- AlB2As3 (I-4m2): PBEsol bulk modulus 109 GPa
- rock-salt CaO (Fm-3m): PET-OMAD-S (machine-learned potential) bulk modulus 110 GPa [lab value: bulk modulus 112 GPa (300 K, adiabatic)]
- Heusler ZrNi2In (Fm-3m): PBEsol bulk modulus 157 GPa
- rock-salt sodium fluoride (Fm-3m), at a pressure of 6 GPa: PBEsol bulk modulus 77 GPa [lab value: NaF (villiaumite, Fm-3m) at ambient pressure: bulk modulus 46.7 GPa (isothermal, static compression)]